Calculated properties

Within PBE0, B3AsP2 (R3m) is found to have a total spin moment per formula unit of 0.00 μB. La$_5$Ge$_3$ (P6$_3$/mcm) was studied in LAK, where its total moment μ$_{tot}$ equals 0.91 μB per formula unit. Within r2SCAN, BaLa$_2$U$_2$O$_{10}$ (R$\bar{3}$m) is found to have a net magnetic moment of 0.00 μB/formula unit. Al$_2$GeSiSe$_6$ (P1) was studied in r2SCAN+rVV10, where its magnetic moment equals 0.00 μB/formula unit. Ni$_2$GaSiS$_4$ (I$\bar{4}$) was studied in r2SCAN+rVV10, where its total magnetic moment equals 1.00 μB per formula unit. Within r2SCAN, SrFeIO6 (P312) is found to have a total spin moment of 0.00 μB per formula unit. Zr$_2$CuSb$_3$ (P$\bar{4}$m2) was studied in r2SCAN+rVV10, where its net magnetic moment equals 0.00 μB per formula unit. K2PtAs2 (Cmcm) was studied in r2SCANh, where its total spin moment equals 0.00 μB/formula unit.